Simulation summary

## C10H14N2O6 (C2, #5)
r2SCAN+rVV10 shifted to the HSE06 gap results
RI (long-wavelength limit): 1.67
high-frequency relative permittivity: 2.78
index of refraction at 589 nm: 1.70
long-wavelength refractive-index anisotropy: 0.223
birefringence value (Δn) at λ = 589 nm: 0.257
Abbe value: 32

## TiRhPtAu (I-4m2)
r²SCAN results
average Bader volume of Ti: 9.2 Å^3
average Bader volume of Rh: 16.0 Å^3
average Bader volume of Pt: 18.4 Å^3
average Bader volume of Au: 17.4 Å^3

## 1T-germanium disulfide
strained cells' stresses (r2SCAN+rVV10) results
longitudinal elastic constant supplied to AMSET: 79 GPa

## Rb2K2RuO4 (C2/m, #12)
HSE06 results
theoretical electronic band gap: 2.10 eV

## BaNbVO6 (P3, #143)
r²SCAN results
dimensionless Fröhlich hole–phonon coupling constant: 4.26
hole-polaron binding energy E_b: 264 meV
hole effective mass including the polaron correction: 5.6 m_e
average ħω_LO: 59 meV

## CaAu3 (Pmmn, #59)
r²SCAN results
plasma frequency ω_p: 5.99 eV
root mean square (RMS) electron velocity on the Fermi surface: 9.33 ×10⁵ m/s
figure of merit ρ_0λ: 13.7 ×10⁻¹⁶ Ω m²
minimum plasma frequency: 5.73 eV
largest principal value of ω_p: 6.18 eV
ρ × λ (best axis): 13.1 ×10⁻¹⁶ Ω m²

## rhombohedral perovskite potassium niobate, (11-20) biaxial strain, ε = +2.4%
AM05 results
elastic strain energy: 10.59 meV atom⁻¹
half-trace of the in-plane stress tensor (compression negative): 5.144 GPa

## Hg3BeTe4 (I-42m, #121), mobile electrons
HSE06 with spin–orbit coupling results
maximum S²σ/τ at room temperature: 0.91 ×10¹⁰ W/(m K² s)
maximum S²σ/τ at 600 K: 3.0 ×10¹⁰ W/(m K² s)
maximum S²σ/τ at 900 K: 9.7 ×10¹⁰ W/(m K² s)